Simulation summary

According to r²SCAN+rVV10, PbSi2Ge3 (Imm2) has a cell volume V of 289.3 Å³, a number of formula units Z of 2 and a volume per atom of 24.11 Å³.

At the r2SCAN level, W2AlN3 (P-6m2) shows a unit cell volume of 58.99 Å³ and a number of atoms in the cell of 6.

According to HSE06, ThHf3Zr4O16 (I-4m2) has a cell volume of 556.8 Å³ and a number of atoms in the cell of 48.

At the PET-OMat-S (machine-learned potential) level, CaTiO3 (P4mm) (remark: doubtful: it relaxed to a cell whose proportions differ from the given one's by over 8%) shows a cell volume of 64.31 Å³, a number of formula units Z of 1 and a volume per atom of 12.86 Å³.

According to WC, MgNi2Te3 (P6_322) has a volume of the unit cell of 246.9 Å³ and a number of atoms in the cell of 12.

According to r2SCAN, Ag6Zn6In (P6/mmm) has a cell volume (Z = 1) of 214.0 Å³.

According to LAK, wurtzite zinc telluride has a unit cell volume of 120.6 Å³ and a number of formula units Z of 2.

According to PET-MAD-S 1.6 (machine-learned potential), LuS (F-43m) has a conventional cell volume of 204.7 Å³ and a number of atoms in the cell of 8.

At the HISS level, NiTeSe (P3m1) shows a cell volume V of 61.47 Å³, a number of atoms in the cell of 3 and a volume per atom of 20.49 Å³.

At the HSE06 level, Pb3SeSTe (C2/c) shows a unit cell volume (Z = 4) of 724.2 Å³.

At the r²SCAN+D3(BJ) level, SrCa2F6 (I4/mmm) shows a unit cell volume of 255.0 Å³ and a number of formula units Z of 2.

At the BLYP level, NiAl3 (I4/mmm) shows a conventional cell volume of 118.4 Å³, a number of formula units Z of 2 and a volume per atom of 14.80 Å³.